First-principles data

Compound; Space group; Functional; Remark; Total magnetic moment per atom [μ_B/atom]
CoTc3Zr2; R-3m, No. 166; r2SCAN; the magnetic order is undecided; 0.30
Fe2BaS4; Imm2, No. 44; r²SCAN+rVV10; -; 0.00
Bi2ScU; R-3m, No. 166; PBE; -; 0.00
MnK2Br2F4; C2/m, No. 12; r²SCAN+U; -; 0.00
Ca2NbN3; P-1; r2SCAN; -; 0.00
LuY2Pd3Bi3; I-4m2; r²SCAN+rVV10; -; 0.00
Li3NbO4; I-42m; r²SCAN+rVV10; -; 0.00
CrVO4-type InPO4; Cmcm; r²SCAN+rVV10; -; 0.00
ZrGeF6; R3, No. 146; r2SCAN; -; 0.00
Rh2HfCa; Fm-3m, No. 225; r2SCAN; -; 0.00
AlZr3; Pm-3m, No. 221; r2SCAN; -; 0.00
GeSb2O5; Cmc21; r2SCAN; -; 0.00
MoZnBa2O6; P4/mmm, No. 123; HSE06; -; 0.00
bismuth arsenide; R3m, No. 160; r²SCAN+rVV10; -; 0.00
Pt3La7; P6_3mc, No. 186; r2SCAN; -; 0.00
IrBrCl2; C2/m; r²SCAN+rVV10; -; 0.00